DFT results

According to r²SCAN, AsFO4Ti (C2/c, No. 15) (for T = 600 K) has a κ_L,a of 3.9 W/m·K, a κ_L along b of 1.8 W/m·K and a κ_L,c of 3.6 W/m·K. At the r²SCAN+rVV10 level, As4Si2Sr3 (C2/c, No. 15) (for T = 600 K) shows a κ_L,a of 1.9 W/m·K, a κ_L along b of 1.6 W/m·K and a κ_L,c of 1.8 W/m·K.